Formula	Method	Remark	Result
film of Yb(111) on Ge₂Sb₂Te₅(0001)	r2SCAN+rVV10	this method failed a lab check: work of separation	work of separation 1.38 J/m²
film of MnPt(001) on MgO(100)	r2SCAN+rVV10	this method failed a lab check: work of separation	work of separation 1.26 J/m²
P6/mmm TaB2(0001) on R-3m Sr3P2O8(0001)	r2SCAN+rVV10	this method failed a lab check: work of separation	work of separation 0.54 J/m²
film of PdCoO₂(011̄2) on TiRe(110)	r2SCAN+rVV10	-	work of separation 3.81 J/m²; shortest distance across 1.98 Å; contact potential 0.21 eV
R-3m TlErS2(0001) on P-3m1 BaMg2As2(0001)	r2SCAN+rVV10	-	work of separation 0.285 J/m²; shortest distance across 2.90 Å; interface dipole -0.144 eV
film of ErSb(100) on SnO₂(100)	r2SCAN+rVV10	this method failed a lab check: work of separation	work of separation 1.15 J/m²
film of TiSi(001) on Ru(101̄1), coincidence cell 4	r2SCAN+rVV10	-	work of separation 4.84 J/m²; shortest distance across 2.28 Å; contact potential -1.09 eV
film of Ba₃P₄(010) on Ba₂ZnN₂(001)	r2SCAN+rVV10	-	work of separation 0.650 J/m²; shortest distance across 2.54 Å; interface dipole 0.509 eV
film of Cu₂SnTe₃(010) on YCuS₂(100), coincidence cell 2	r2SCAN+rVV10	this method failed a lab check: work of separation	work of separation 0.257 J/m²
Pm-3m YMg(110) on Pm-3m LuMg(110)	r2SCAN+rVV10	-	work of separation 2.39 J/m²; shortest distance across 3.22 Å; contact potential -0.103 eV
film of Ba₂Bi₂O₅(100) on HfS₂(0001)	r2SCAN+rVV10	-	work of separation 0.53 J/m²; shortest distance across 2.00 Å; interface dipole -2.10 eV
film of Al(100) on Ba₃Nb₂O₈(011̄2)	r2SCAN+rVV10	this method failed a lab check: work of separation	work of separation 0.765 J/m²
C2/m BaBiO3(111) on P42/mnm MgH2(100)	r2SCAN+rVV10	-	work of separation 1.91 J/m²; shortest distance across 0.985 Å; interface dipole -0.437 eV
P63/mmc Ti2InN(0001) on P63/mmc MoTe2(0001)	r2SCAN+rVV10	this method failed a lab check: work of separation	work of separation 1.78 J/m²
film of Si₃Ge(112) [diamond structure (110)] on GaSb(110)	r2SCAN+rVV10	-	work of separation 1.50 J/m²; shortest distance across 2.37 Å
film of Al(110) on CaNb₂O₆(100)	r2SCAN+rVV10	this method failed a lab check: work of separation	work of separation 0.363 J/m²
film of Lu₂WO₆(101) on Si₂N₂O(110)	r2SCAN+rVV10	-	work of separation 2.50 J/m²; shortest distance across 1.64 Å; interface dipole -0.81 eV
R-3m Ba2PCl(0001) on P63/mmc BaAgSb(11-20), fit 2	r2SCAN+rVV10	-	work of separation 0.654 J/m²; shortest distance across 2.79 Å; interface dipole -0.352 eV
film of Ag₂F(101̄0) on BeAl₂O₄(100)	r2SCAN+rVV10	this method failed a lab check: work of separation	work of separation 2.42 J/m²
film of InSb(110) on GeS(001)	r2SCAN+rVV10	-	work of separation 0.294 J/m²; shortest distance across 2.68 Å; interface dipole -0.00968 eV
P21/m TiS3(001) on Fddd Ag2SO4(111)	r2SCAN+rVV10	-	work of separation 0.520 J/m²; shortest distance across 2.50 Å; interface dipole -0.516 eV
Ta(110) on SrF2(111) (fluorite structure)	r2SCAN+rVV10	this method failed a lab check: a work of adhesion's change between two substrates	work of separation 0.600 J/m²; work of adhesion (at most twice the metal's surface energy) 0.604 J/m²; contact angle 142 degrees
Ibam SiS2(110) on F-43m AlAs(110)	r2SCAN+rVV10	-	work of separation 0.234 J/m²; shortest distance across 2.67 Å; interface dipole -0.789 eV
P4/nmm SnO(001) on Fm-3m K2O(111)	r2SCAN+rVV10	-	work of separation 0.244 J/m²; shortest distance across 3.81 Å; interface dipole 1.83 eV
film of TmIn₃(100) on NbRu(101)	r2SCAN+rVV10	-	work of separation 3.09 J/m²; shortest distance across 2.76 Å; contact potential -0.893 eV
film of Cu(100) on Ca₄As₂O(101), coincidence cell 3	r2SCAN+rVV10	this method failed a lab check: work of separation	work of separation 1.51 J/m²
film of MgB₂(101̄1) on Sb(0001)	r2SCAN+rVV10	-	work of separation 0.90 J/m²; shortest distance across 2.31 Å; contact potential -0.70 eV
film of Sr(0001) on NdCd(100), coincidence cell 2	r2SCAN+rVV10	-	work of separation 1.52 J/m²; shortest distance across 3.32 Å; contact potential -1.34 eV
film of MoSi₂(001) on perovskite CaSnO₃(001)	r2SCAN+rVV10	this method failed a lab check: work of separation	work of separation 2.74 J/m²
Pnnm CaBr2(100) on F-43m InP(111)B	r2SCAN+rVV10	-	work of separation 0.551 J/m²; shortest distance across 2.76 Å; interface dipole -0.0807 eV
film of AlSb(110) on KErTe₂(101̄4)	r2SCAN+rVV10	-	work of separation 0.55 J/m²; shortest distance across 2.74 Å; interface dipole 1.10 eV
film of GdGaO₃(001) on CaMg₂Bi₂(011̄1), coincidence cell 2	r2SCAN+rVV10	-	work of separation 1.39 J/m²; shortest distance across 1.98 Å; interface dipole -0.869 eV